Simulation summary

[r²SCAN+U] CoNbO4 in #109: volume of the conventional unit cell = 246.5 Å³, number of atoms in the cell = 24, volume per atom = 10.27 Å³
[PBEsol] Pb2ZrSnO6 in #123: cell volume (Z = 1) = 137.9 Å³
[r²SCAN+rVV10] TiSeF8 in #2: volume of the unit cell = 280.6 Å³, number of formula units Z = 2
[vdW-DF-cx] PbZrO3 in R3c: conventional cell volume (hexagonal axes) = 426.6 Å³, number of formula units Z = 6
[MACE-MPA-0+D3(BJ) (machine-learned potential)] Ba6HfSn3O14 in #38: unit cell volume (Z = 2) = 755.6 Å³
[PBEsol+U] Li4HgN2 in #166: volume of the conventional unit cell (hexagonal axes) = 229.9 Å³, number of atoms in the cell = 21
[r²SCAN] SrYAlS4 in #11: cell volume (14 atoms) = 331.2 Å³
[PBEsol] BaLi4Se3 in Cmcm: cell volume = 676.8 Å³, number of formula units Z = 4